First-principles data

Within r2SCAN+rVV10, cesium potassium copper phosphide (CsK3Cu2P2) (#6) is found to have an electrons per atom (filled shells, Cs 5p) of 5.9, a band centre from the valence band top (filled shells, Cs 5p) of -9.68 eV, an electrons per atom (filled shells, K 3p) of 6.0, a band centre from the valence band top (filled shells, K 3p) of -15.04 eV, an electrons per atom (filled shells, Cu 3d) of 9.8 and a band centre from the valence band top (filled shells, Cu 3d) of -2.17 eV. Within r²SCAN, the Ca-Ag-In-Al compound Ca2Ag3InAl4 (#115) is found to have an electrons per atom (filled shells, Ag 4d) of 9.7, a band centre from the Fermi level (filled shells, Ag 4d) of -5.59 eV, an electrons per atom (filled shells, In 5s) of 1.1, a band centre from the Fermi level (filled shells, In 5s) of -6.28 eV, an electrons per atom (filled shells, In 5p) of 2.5 and a band centre from the Fermi level (filled shells, In 5p) of -3.22 eV. Ba4AgGa3 (Pmm2) was studied in r²SCAN, where its electrons per atom (filled shells, Ga 4p) equals 2.9 and its band centre from the Fermi level (filled shells, Ga 4p) equals -1.51 eV. C9H20ClO3PV (#2) was studied in r2SCAN+rVV10, where its electrons per atom (filled shells, V 3d) equals 3.1, its band centre from the valence band top (filled shells, V 3d) equals -3.17 eV, its electrons per atom (filled shells, H 1s) equals 0.6, its band centre from the valence band top (filled shells, H 1s) equals -5.39 eV, its electrons per atom (filled shells, C 2p) equals 3.1 and its band centre from the valence band top (filled shells, C 2p) equals -5.42 eV.